## rhombohedral ScLuO3 [R-3c, No. 167]
DFT (PBE) results
unit-cell volume (hexagonal axes): 402.8 Å³
number of formula units Z: 6
volume per atom: 13.43 Å³

## Zr5Al2Si3 [R-3m]
HSE06 hybrid DFT results
unit-cell volume (hexagonal axes): 620.2 Å³
number of atoms in the cell: 30